Q: What does r2SCAN+rVV10 give for La6SiAs2S3 (C2/m)?
A: The closest La–Si contact distance is 3.00 angstrom, the closest La–S contact distance is 3.01 angstrom and the closest La–As contact distance is 3.02 angstrom.

Task: estimate the DFT-HSE06 result for I-42d MgGeAs2(100) on P-4m2 AlInP2(001) [zincblende (100)], fit 4 (remark: not checked against measurements).
Answer: VBO (film − the substrate) 0.30 eV and CBO (film − the substrate) -0.36 eV